DFT results

Formula; Space group; Case; Functional; Remark; Result
SrCaCdP2; Cmc2_1; T = 600 K; r²SCAN+rVV10; -; "lattice thermal conductivity κL 1.4 W/(m K); isotopically pure lattice thermal conductivity 1.4 W/(m K); lattice thermal conductivity including grain-boundary scattering (100 nm grains) 1.1 W/(m K); thermal diffusivity of the lattice 0.85 mm²/s; isochoric heat capacity Cv 1.65 MJ/(m³ K); Cv-weighted anharmonic phonon linewidth as % of frequency 4.7"
RhSiTe3; R-3; T = 300 K; r²SCAN+rVV10; -; "lattice thermal conductivity κL 15 W/(m K); isotopically pure lattice thermal conductivity 15 W/(m K); lattice thermal conductivity including grain-boundary scattering (100 nm grains) 6.1 W/(m K); thermal diffusivity of the lattice 10 mm²/s; isochoric heat capacity Cv 1.46 MJ/(m³ K); Cv-weighted anharmonic phonon linewidth as % of frequency 0.51"
BaMg2Al2N4; Cm; T = 300 K; r2SCAN meta-GGA; -; "lattice thermal conductivity κL 13 W/(m K); isotopically pure lattice thermal conductivity 13 W/(m K); lattice thermal conductivity including grain-boundary scattering (100 nm grains) 6.9 W/(m K); thermal diffusivity of the lattice 5.4 mm²/s; isochoric heat capacity Cv 2.34 MJ/(m³ K); Cv-weighted anharmonic phonon linewidth as % of frequency 0.96"
MnTa2Se4; C2/m; T = 600 K; r2SCAN meta-GGA; "metallic, and in good metals electrons carry most of the heat; the lattice part leaves out scattering by electrons, so may be too high"; "lattice thermal conductivity κL 1.6 W/(m K); isotopically pure lattice thermal conductivity 1.6 W/(m K); lattice thermal conductivity including grain-boundary scattering (100 nm grains) 1.3 W/(m K); thermal diffusivity of the lattice 0.79 mm²/s; isochoric heat capacity Cv 2.02 MJ/(m³ K); Cv-weighted anharmonic phonon linewidth as % of frequency 3.7"
Zn2PdO4; Imma; T = 300 K; r2SCAN meta-GGA; -; "lattice thermal conductivity κL 16 W/(m K); isotopically pure lattice thermal conductivity 17 W/(m K); lattice thermal conductivity including grain-boundary scattering (100 nm grains) 7.5 W/(m K); thermal diffusivity of the lattice 5.6 mm²/s; isochoric heat capacity Cv 2.91 MJ/(m³ K); Cv-weighted anharmonic phonon linewidth as % of frequency 1.5"
CsYCdTe3; Cmcm; at 300 K; r²SCAN+rVV10; -; "lattice thermal conductivity along the a axis 1.6 W/(m K); κL,b 0.53 W/(m K); LTC along the c-axis 1.2 W/(m K)"
CaBiO3; R3; at 300 K; r2SCAN meta-GGA; -; "lattice thermal conductivity along the a axis 4.1 W/(m K); κL,b 4.1 W/(m K); LTC along the c-axis 3.3 W/(m K)"
Ca3BiO3Cl3; Pnma; at 300 K; r2SCAN meta-GGA; -; "lattice thermal conductivity κL 0.69 W/(m K); isotopically pure lattice thermal conductivity 0.70 W/(m K); lattice thermal conductivity including grain-boundary scattering (100 nm grains) 0.67 W/(m K); thermal diffusivity of the lattice 0.38 mm²/s; isochoric heat capacity Cv 1.83 MJ/(m³ K); Cv-weighted anharmonic phonon linewidth as % of frequency 5.8"